First-principles data

According to r2SCAN meta-GGA, Sr4InO5 [I4, no. 79] has a volume of the conventional unit cell (Z = 2) of 336.0 Å³.
At the DFT (PBEsol) level, Nb4Ru2CN [P-3m1, no. 164] shows a cell volume V of 107.7 Å³, a number of formula units Z of 1 and a volume per atom of 13.46 Å³.
At the DFT (PBEsol) level, Pt3Rh2CuAl6 [Cmmm, no. 65] shows a unit cell volume (24 atoms) of 328.5 Å³.
According to DFT (PBE), Cd3Hg2SeTe4 [I-4m2, no. 119] has a volume of the conventional unit cell of 703.2 Å³ and a number of atoms in the cell of 20.
According to r2SCAN meta-GGA, ZrSi5Ge6 [P3m1, no. 156] has a unit cell volume of 270.9 Å³ and a number of formula units Z of 1.
At the HSE06 hybrid DFT level, LaCuSe2 [Pmma, no. 51] shows a volume of the unit cell of 219.9 Å³, a number of formula units Z of 2 and a volume per atom of 27.49 Å³.
At the r2SCAN meta-GGA level, Sr3Co2Sn7 [Cmmm, no. 65] shows a unit cell volume of 614.9 Å³ and a number of atoms in the cell of 24.
At the DFT-LDA level, Ga3AlN4 [P3m1] shows a volume of the conventional unit cell of 87.14 Å³ and a number of formula units Z of 1.
At the revTPSS level, A15 Nb3Ir shows a volume of the unit cell (Z = 2) of 134.5 Å³.
According to r²SCAN+D3(BJ), SiWO5 [I4mm, no. 107] has a unit cell volume (Z = 2) of 204.0 Å³.
According to MACE-MPA-0 (machine-learned potential), Na3Mg2BiO6 [C2/m, no. 12] has a unit cell volume (Z = 2) of 291.1 Å³ and a volume per atom of 12.13 Å³.
According to HSE06+D3, tin disulfide (SnS2) [R-3m, no. 166] has a unit cell volume (hexagonal axes, 27 atoms) of 587.5 Å³.
According to DFT (PBEsol), Sr2Ni3 [Cmce] has a unit-cell volume (20 atoms) of 387.9 Å³ and a volume per atom of 19.39 Å³.
According to r2SCAN meta-GGA, Li3ZnH5 [I4/mcm, no. 140] has a unit cell volume (36 atoms) of 325.8 Å³ and a volume per atom of 9.050 Å³.
At the rev-vdW-DF2 level, Bi2SiWO8 [Pm, no. 6] shows a conventional cell volume of 182.6 Å³ and a number of formula units Z of 1.
According to r2SCAN meta-GGA, Ca2AuGa3 [Cm, no. 8] has a unit-cell volume of 253.4 Å³ and a number of formula units Z of 2.